Calculated properties

According to r2SCAN+rVV10, Bi2AsS2 (C2/m, monoclinic) (temperature: 300 K) has a median heat-carrier MFP of 24 nm, a median group speed of heat-conducting phonon modes of 1.5 km s⁻¹ and a median τ of heat-carrying phonons of 16 ps.
At the DFT (r2SCAN) level, half-Heusler TiIrSb (temperature: 600 K) shows a median heat-carrier MFP of 41 nm, a median group speed of heat-conducting phonon modes of 2.5 km s⁻¹ and a median τ of heat-carrying phonons of 16 ps.